{"formula": "Sr3MgRu2O9", "sg": "P-3m1, #164", "xc": "r2SCAN shifted to the HSE06 gap", "ordinary refractive index at 589 nm": 2.65, "c-axis refractive index at 589 nm": 2.75}
{"formula": "Cd2OSe", "sg": "I-42d", "xc": "HSE06+SOC", "a-axis electrical conductivity per relaxation time σ/τ of the undoped material at 600 K [×10¹⁸ per Ω m s]": 0.0023, "a-axis electrical conductivity per relaxation time σ/τ of the undoped material at 900 K [×10¹⁸ per Ω m s]": 0.062, "conductivity-to-relaxation-time ratio (undoped, c direction, 600 K) [×10¹⁸ per Ω m s]": 0.0030, "conductivity-to-relaxation-time ratio (undoped, c direction, 900 K) [×10¹⁸ per Ω m s]": 0.076}
{"formula": "CaBi2Ta2O9", "sg": "Cmc2_1, #36", "xc": "AMSET without the carriers' screening of phonons (r2SCAN's bands fitted to HSE06's, with spin-orbit coupling)", "Fröhlich scattering fraction for holes in the impurity-free crystal at 600 K [%]": 91, "AMSET p-type PF_best/PF_worst at 600 K and the optimal doping for the best axis": 8.6, "AMSET best-axis power factor S²σ at optimal hole doping at 600 K [μW/(cm K²)]": 3.1, "AMSET electrical conductivity at 600 K for a hole concentration of 10¹⁹ cm⁻³ [S/cm]": 1, "AMSET-calculated mobility at 600 K for a hole concentration of 10¹⁹ cm⁻³ [cm2/V·s]": 0.0}
{"formula": "Ca2IrPtZn", "sg": "Imm2, #44", "xc": "r²SCAN", "EFG V_zz (Ca) [×10²¹ V/m²]": -3.37, "quadrupole asymmetry parameter for calcium": 0.73, "absolute value of eQV_zz/h at the calcium nucleus [MHz]": 3.32, "Ca NQR frequency ν_NQR (highest line) [MHz]": 0.672, "EFG V_zz (Zn) [×10²¹ V/m²]": 10.0, "quadrupole asymmetry parameter for zinc": 0.59}
{"formula": "Mg2SiGeP2As2", "sg": "C2", "case": "C2 order with 67% unlike pairs", "xc": "M05-2X", "calculated energy gap [eV]": 3.92}
{"formula": "CuAlO2", "sg": "R-3m, #166", "xc": "LAK", "strong-absorption edge at α = 10 × 10⁴ cm⁻¹ [eV]": 3.018, "reflectance at 589 nm [%]": 15.73, "real part of the complex refractive index at 589 nm": 2.309, "k at 589 nm": 0.101, "real part of the complex refractive index at 193 nm": 1.896, "k at 193 nm": 0.691}
{"formula": "BeSiS3(110)", "sg": "Pmna, #53", "xc": "r²SCAN", "remark": "perhaps lowered by a distortion", "specific surface energy [J m⁻²]": 0.32}
{"formula": "AgBO2", "sg": "Cc", "case": "N on O's site, site 4a at 0.08 0.04 0.29, in equilibrium with the phases into which the crystal would decompose", "xc": "r2SCAN with HSE06 band edges", "remark": "further charges may be stable", "defect formation energy E^f for a mid-gap Fermi level [eV]": 4.40}